Calculated properties

[r²SCAN] Hf2TiAu (space group P4/mmm, tetragonal): imaginary part of the interband dielectric function at 0.5 eV = 61, imaginary part of the interband dielectric function at 0.75 eV = 42, imaginary part of the interband dielectric function at 1 eV = 32, imaginary part of the interband dielectric function at 1.25 eV = 33, imaginary part of the interband dielectric function at 1.5 eV = 42, imaginary part of the interband dielectric function at 2 eV = 29
[r²SCAN] ZrCoSi2 (space group Immm): imaginary part of the interband dielectric function at 0.5 eV = 40, imaginary part of the interband dielectric function at 0.75 eV = 33, imaginary part of the interband dielectric function at 1 eV = 26, imaginary part of the interband dielectric function at 1.25 eV = 21, imaginary part of the interband dielectric function at 1.5 eV = 15, imaginary part of the interband dielectric function at 2 eV = 19
[r²SCAN] YNiIrGe2 (space group P4/nmm, tetragonal): imaginary part of the interband dielectric function at 0.5 eV = 68, imaginary part of the interband dielectric function at 0.75 eV = 39, imaginary part of the interband dielectric function at 1 eV = 23, imaginary part of the interband dielectric function at 1.25 eV = 17, imaginary part of the interband dielectric function at 1.5 eV = 15, imaginary part of the interband dielectric function at 2 eV = 18
[r²SCAN] Y4SiTeS2 (space group P2/m, monoclinic): imaginary part of the interband dielectric function at 3 eV = 6.4, imaginary part of the interband dielectric function at 5 eV = 7.1
[r²SCAN] Rh2CuSn2 (space group Pmma, orthorhombic): imaginary part of the interband dielectric function at 3 eV = 11, imaginary part of the interband dielectric function at 5 eV = 10
[r²SCAN] MgZrPd4Zn2 (space group P4/mmm, tetragonal): imaginary part of the interband dielectric function at 3 eV = 13, imaginary part of the interband dielectric function at 5 eV = 6.6
[r²SCAN] Mg4Ir7Si6 (space group Im-3m): imaginary part of the interband dielectric function at 3 eV = 15, imaginary part of the interband dielectric function at 5 eV = 8.6
[r²SCAN] Pd4Au3Zn (space group I4/mmm, tetragonal): imaginary part of the interband dielectric function at 0.5 eV = 75, imaginary part of the interband dielectric function at 0.75 eV = 47, imaginary part of the interband dielectric function at 1 eV = 28, imaginary part of the interband dielectric function at 1.25 eV = 25, imaginary part of the interband dielectric function at 1.5 eV = 23, imaginary part of the interband dielectric function at 2 eV = 17
[r²SCAN] Hf3Ti7Ga3Sb3 (space group P-62m, hexagonal): imaginary part of the interband dielectric function at 3 eV = 11, imaginary part of the interband dielectric function at 5 eV = 11
[r2SCAN+rVV10] Ca2LaInN (space group P4/mmm, tetragonal): imaginary part of the interband dielectric function at 3 eV = 13, imaginary part of the interband dielectric function at 5 eV = 7.4
[r²SCAN] PdCuAg (space group C2/m, monoclinic): imaginary part of the interband dielectric function at 0.5 eV = 25, imaginary part of the interband dielectric function at 0.75 eV = 12, imaginary part of the interband dielectric function at 1 eV = 12, imaginary part of the interband dielectric function at 1.25 eV = 16, imaginary part of the interband dielectric function at 1.5 eV = 17, imaginary part of the interband dielectric function at 2 eV = 13
[r²SCAN] YCuSi (space group I41md, tetragonal): imaginary part of the interband dielectric function at 3 eV = 6.0, imaginary part of the interband dielectric function at 5 eV = 9.7
[r²SCAN] Mg3Bi (space group P63/mmc, hexagonal): imaginary part of the interband dielectric function at 3 eV = 15, imaginary part of the interband dielectric function at 5 eV = 2.3
[r²SCAN] BaZn3 (space group P63/mmc, hexagonal): imaginary part of the interband dielectric function at 0.5 eV = 38, imaginary part of the interband dielectric function at 0.75 eV = 35, imaginary part of the interband dielectric function at 1 eV = 31, imaginary part of the interband dielectric function at 1.25 eV = 17, imaginary part of the interband dielectric function at 1.5 eV = 12, imaginary part of the interband dielectric function at 2 eV = 19
[r²SCAN] ZrRuIrIn (space group F-43m): imaginary part of the interband dielectric function at 3 eV = 23, imaginary part of the interband dielectric function at 5 eV = 12
[r²SCAN] Sr2MgAl2 (space group Immm, orthorhombic): imaginary part of the interband dielectric function at 0.5 eV = 61, imaginary part of the interband dielectric function at 0.75 eV = 40, imaginary part of the interband dielectric function at 1 eV = 24, imaginary part of the interband dielectric function at 1.25 eV = 21, imaginary part of the interband dielectric function at 1.5 eV = 17, imaginary part of the interband dielectric function at 2 eV = 10
[r²SCAN] Ti3Ni7As4 (space group C2/m, monoclinic): imaginary part of the interband dielectric function at 0.5 eV = 55, imaginary part of the interband dielectric function at 0.75 eV = 43, imaginary part of the interband dielectric function at 1 eV = 34, imaginary part of the interband dielectric function at 1.25 eV = 29, imaginary part of the interband dielectric function at 1.5 eV = 27, imaginary part of the interband dielectric function at 2 eV = 24
[r²SCAN] Pd8In2Ga (space group Immm): imaginary part of the interband dielectric function at 0.5 eV = 82, imaginary part of the interband dielectric function at 0.75 eV = 46, imaginary part of the interband dielectric function at 1 eV = 31, imaginary part of the interband dielectric function at 1.25 eV = 28, imaginary part of the interband dielectric function at 1.5 eV = 25, imaginary part of the interband dielectric function at 2 eV = 16
[r²SCAN] YPtGe (space group P-6m2, hexagonal): imaginary part of the interband dielectric function at 0.5 eV = 17, imaginary part of the interband dielectric function at 0.75 eV = 17, imaginary part of the interband dielectric function at 1 eV = 17, imaginary part of the interband dielectric function at 1.25 eV = 13, imaginary part of the interband dielectric function at 1.5 eV = 16, imaginary part of the interband dielectric function at 2 eV = 17
[r²SCAN] Ag5Zn4Ga2 (space group C2/m, monoclinic): imaginary part of the interband dielectric function at 0.5 eV = 119, imaginary part of the interband dielectric function at 0.75 eV = 72, imaginary part of the interband dielectric function at 1 eV = 53, imaginary part of the interband dielectric function at 1.25 eV = 39, imaginary part of the interband dielectric function at 1.5 eV = 29, imaginary part of the interband dielectric function at 2 eV = 18
[r²SCAN] La2Ni3Ru (space group R-3m, rhombohedral): imaginary part of the interband dielectric function at 3 eV = 20, imaginary part of the interband dielectric function at 5 eV = 9.1
[r2SCAN+rVV10] Ac2Ni2Br (space group R-3m, rhombohedral): imaginary part of the interband dielectric function at 3 eV = 9.6, imaginary part of the interband dielectric function at 5 eV = 4.5
[r²SCAN] Y3Ir2 (space group R-3): imaginary part of the interband dielectric function at 3 eV = 16, imaginary part of the interband dielectric function at 5 eV = 6.3
[r²SCAN] Ba3In2Ga2 (space group C2/m): imaginary part of the interband dielectric function at 0.5 eV = 28, imaginary part of the interband dielectric function at 0.75 eV = 26, imaginary part of the interband dielectric function at 1 eV = 20, imaginary part of the interband dielectric function at 1.25 eV = 19, imaginary part of the interband dielectric function at 1.5 eV = 18, imaginary part of the interband dielectric function at 2 eV = 13
[r²SCAN] Sc3Au4Al2 (space group C2/m, monoclinic): imaginary part of the interband dielectric function at 0.5 eV = 69, imaginary part of the interband dielectric function at 0.75 eV = 48, imaginary part of the interband dielectric function at 1 eV = 31, imaginary part of the interband dielectric function at 1.25 eV = 22, imaginary part of the interband dielectric function at 1.5 eV = 19, imaginary part of the interband dielectric function at 2 eV = 16
[r²SCAN] Sc3PtSn3 (space group C2/m): imaginary part of the interband dielectric function at 0.5 eV = 66, imaginary part of the interband dielectric function at 0.75 eV = 49, imaginary part of the interband dielectric function at 1 eV = 22, imaginary part of the interband dielectric function at 1.25 eV = 20, imaginary part of the interband dielectric function at 1.5 eV = 19, imaginary part of the interband dielectric function at 2 eV = 17
[r²SCAN] Ca2Mg17 (space group R-3m, rhombohedral): imaginary part of the interband dielectric function at 0.5 eV = 118, imaginary part of the interband dielectric function at 0.75 eV = 62, imaginary part of the interband dielectric function at 1 eV = 56, imaginary part of the interband dielectric function at 1.25 eV = 47, imaginary part of the interband dielectric function at 1.5 eV = 31, imaginary part of the interband dielectric function at 2 eV = 14
[r²SCAN] MnP-type RhSi: imaginary part of the interband dielectric function at 3 eV = 19, imaginary part of the interband dielectric function at 5 eV = 11
[r2SCAN+rVV10] Ca3Au2Sb2 (space group C2/m, monoclinic): imaginary part of the interband dielectric function at 3 eV = 9.4, imaginary part of the interband dielectric function at 5 eV = 6.5
[r²SCAN] LuRh3C (space group Pm-3m, cubic): imaginary part of the interband dielectric function at 3 eV = 16, imaginary part of the interband dielectric function at 5 eV = 12
[r²SCAN] LiNpCu2P2 (space group P-3m1, trigonal): imaginary part of the interband dielectric function at 3 eV = 13, imaginary part of the interband dielectric function at 5 eV = 9.8
[r²SCAN] La3AgAl3Ge2 (space group P-62m, hexagonal): imaginary part of the interband dielectric function at 3 eV = 17, imaginary part of the interband dielectric function at 5 eV = 7.0